Computed values

r2SCAN predicts that SrCoAgGe (P4/nmm) has a unit-cell volume of 174.7 Å³ and a number of atoms in the cell of 8. PBEsol gives Nb8Cu (I4/mmm) a cell volume (Z = 2) of 304.9 Å³. r²SCAN+rVV10 gives Bi5Al3Cl12 (R-3c) a volume of the conventional unit cell (hexagonal axes) of 3565 Å³ and a number of formula units Z of 6. PBEsol gives In2Sb4O8BrCl (I4/mmm) a conventional cell volume of 484.6 Å³, a number of formula units Z of 2 and a volume per atom of 15.14 Å³. AM05 gives rock-salt EuSe a cell volume of 214.6 Å³, a number of formula units Z of 4 and a volume per atom of 26.82 Å³. r2SCAN predicts that YPd2Zn (Pmma) has a unit cell volume of 150.6 Å³, a number of formula units Z of 2 and a volume per atom of 18.82 Å³. r2SCAN predicts that RbLa4As2Te3 (R3m) has a unit cell volume (hexagonal axes) of 1044 Å³ and a number of atoms in the cell of 30. r²SCAN-L predicts that Hf3TiN4 (Pmmm) has a unit-cell volume of 89.12 Å³ and a number of formula units Z of 1. CHGNet 0.3.0 (machine-learned potential) predicts that MgB2C2 (Pnnm) has a volume of the conventional unit cell (10 atoms) of 94.50 Å³. HSE06 predicts that MgB2S4 (I4/m) has a unit cell volume (14 atoms) of 243.7 Å³. LDA gives LiPbN (P63mc) a unit cell volume (Z = 2) of 95.16 Å³. r2SCAN predicts that CaCo3Si7 (R-3c) has a cell volume (hexagonal axes, Z = 6) of 871.9 Å³.